Calculated properties

[r2SCAN+U] Ca0.875La0.125VO3 (Pnma), random alloy: mean abs. μ_spin in V spheres = 0.85 Bohr magnetons
[r2SCAN] Gd2Sn0.5Ru1.5O7 (Fd-3m, No. 227), random-alloy phase: mean abs. μ_spin in Gd spheres = 6.83 Bohr magnetons, mean abs. μ_spin in Ru spheres = 1.18 Bohr magnetons